MgZnSnO4 (Cm) by DFT-PBEsol (remark: doubtful: two programs disagree under PBEsol) => conventional cell volume 177.7 Å³, number of atoms in the cell 14
trigonal RuW2AlN4 (P3m1) by DFT-HSE06 => conventional cell volume 89.87 Å³, number of formula units Z 1